Simulation summary

r2SCAN run on CaB2TeO6 [P-1] finished: mass density = 3.75 g/cm³, energy above the convex hull of competing phases = 61 meV atom⁻¹, atomisation energy per atom = 5.70 eV atom⁻¹
r2SCAN run on BiPaO4 [I4_1/amd, #141] finished: calculated VBM–CBM gap = 2.44 eV
r2SCAN and r2SCAN+rVV10 run on KInBr3 [P-3] finished: high-frequency dielectric constant ε_∞ = 3.43, ionic permittivity = 3.72, refraction index = 1.85, n_max − n_min = 0.090, reflectance in the transparent region below the gap = 0.089, electronic dipole polarizability = 17.8 Å³ per formula unit
r2SCAN+SOC run on Zn(NH3)CO3 [Pna2_1, #33], free holes finished: S at carrier concentration 1e+18 cm⁻³ and T = 300 K = 692 uV/K, S at carrier concentration 1e+19 cm⁻³ and T = 300 K = 494 uV/K, S at carrier concentration 1e+20 cm⁻³ and T = 300 K = 301 uV/K, S at carrier concentration 1e+21 cm⁻³ and T = 300 K = 140 uV/K
r2SCAN shifted to the HSE06 gap run on La3ZnAlS7 [P63] finished: ordinary-ray index of refraction at a wavelength of 589 nm = 2.61, real part of the refractive index for E ∥ c at 589 nm = 2.49
r2SCAN run on Fe6Ga2B [Pnnm, #58], (011)-oriented surface finished: electron work function = 4.62 eV
r2SCAN run on NbRuPd [Cmcm] finished: Nb 4d partial density of states at the Fermi level per eV per Nb atom = 0.51, Ru 4d partial density of states at the Fermi level per eV per Ru atom = 0.85, Pd 4d partial density of states at the Fermi level per eV per Pd atom = 0.51
PBEsol run on SrMg2Hg6 [Immm, #71] finished: electronic DOS in a window of about ±0.2 eV centered on the Fermi energy = 0.378 states/eV per atom
r2SCAN run on Ti(TeO3)2 [P21/c] finished: K/μ = 1.58, longitudinal elastic wave velocity (v_l) = 3.99 km s⁻¹, shear wave velocity = 2.34 km s⁻¹, average sound speed v_avg = 2.60 km s⁻¹, characteristic Debye temperature Θ = 311 K, glass limit of κ_lat = 0.78 W m⁻¹ K⁻¹
r2SCAN run on CuTi2S4 [C2/m, #12] finished: nearest-neighbour Cu–S distance = 2.42 angstrom, nearest-neighbour Ti–S distance = 2.42 angstrom
r2SCAN run on Nb3V2Mo [Cmmm] finished: mean Bader atomic volume of niobium = 17.3 Å3, mean Bader atomic volume of vanadium = 13.6 Å3, mean Bader atomic volume of molybdenum = 18.9 Å3
r2SCAN run on HfAu [P4/nmm, #129] finished: Drude plasma frequency = 4.5 eV, rms electron speed at E_F = 0.57 ×10⁶ m/s, density of states at the Fermi level for both spins = 0.46 per eV per atom, total e–ph coupling constant = 0.26, transport e-ph coupling strength (λ_tr) = 0.28, phonon energy ħω where cumulative λ_tr(ω) reaches λ_tr/2 = 12 meV
PBEsol run on Pd2Ni3 [R-3m] finished: electronic DOS in a window of about ±0.2 eV centered on the Fermi energy = 1.583 states/eV per atom, electron spin polarization in an energy window around E_F = -68.71 %, shear modulus (VRH average) = 84.94 GPa, Hill-averaged Young's modulus = 224.9 GPa, C11 = 349.7 GPa, C12 = 158.9 GPa
r2SCAN+rVV10 run on tetradymite-type Bi2Te2Se [R-3m, #166], neutral Vac_Bi center, Bi-rich growth conditions (remark: ends as Te on Bi's site beside a vacancy of Te) finished: E_f (unrelaxed) = 2.87 eV
r2SCAN run on Sc3SiSe2 [Immm, #71] finished: 300 K resistivity of 8-nm-wide square nanowires calculated with the r²SCAN functional = 28.7 μΩ-cm
r2SCAN run on aluminum orthoarsenate [P3_121, #152] finished: formation energy relative to the convex hull = 0.0 meV atom⁻¹, atomisation energy per atom = 5.15 eV atom⁻¹, mass density = 3.33 g/cm³ [observed: density = 3.25 g/cm³]
r2SCAN+rVV10 with HSE06 band edges run on InAsS3 [Pnma, #62], Se_As center finished: (+1/0) donor level above the valence band = 0.74 eV, (+1/0) donor level below the conduction band = 0.92 eV, (0/-1) acceptor level above the valence band = 1.00 eV, (0/-1) acceptor level below the conduction band = 0.66 eV
HSE06 run on boron nitride [F-43m, #216], Vac_B-Si_B associate finished: binding energy of the complex for E_F at the VBM (isolated defects minus complex) = 0.04 eV, binding energy of the complex for E_F at midgap (isolated defects minus complex) = 2.14 eV, binding energy of the complex for neutral pair from neutral constituents (isolated defects minus complex) = 4.92 eV
r2SCAN+U run on Ra2Fe2O5 [P4/mmm, #123] finished: splitting between the top valence band and the next same-spin band = 0.00 eV
r2SCAN run on Ca3Al2Ge2 [Immm, #71] finished: K_0 = 51 GPa
revPBE+D3 run on stannite-type CZGeSe finished: unit cell dimension a = 5.540 angstrom, unit-cell parameter c = 11.085 angstrom [observed: a = 5.606 Å (reported as stannite, Cu/Zn disorder likely, X-ray diffraction)]
r2SCAN+rVV10 run on amorphous SiO2-B2O3-P2O5 (molar ratio 67.5:24.5:7.9) (remark: a learned potential made the glass) finished: site-averaged B Born charge = 2.29 e, site-averaged O Born charge = -1.57 e, site-averaged P Born charge = 3.46 e, site-averaged Si Born charge = 3.27 e
r2SCAN+rVV10 run on Ca5Sb3F [I4/mcm] finished: slope of E_g versus pressure = -50.7 meV/GPa, calculated V(dE_g/dV) = 2.24 eV, bulk modulus (K) = 44.1 GPa
rev-vdW-DF2 run on BiSbAsTe3SI [Pm, #6] finished: magnetic moment per atom = 0.00 μ_B/atom